## Tl8S2TeSe (P-1)
DFT-HSE06 results
remark: doubtful: it relaxed to a cell whose proportions differ from the given one's by over 8%
incompressibility: 11 GPa

## NaTiSi2O6 (P-1)
r²SCAN+U results
AFM–PM transition temperature T_N: 2.4 K
T_MF: 47 K
paramagnetic Curie temperature θ_p: -43 K
spin-wave bandwidth: 9.8 meV
maximum spin-wave velocity: 3.4 km/s
spin-wave velocity along the slowest direction: 1.7 km/s
measured: NaTiSi2O6 (pyroxene, monoclinic, C2/c): Curie-Weiss temperature -255 K (Curie-Weiss fit at high temperature, magnetic susceptibility)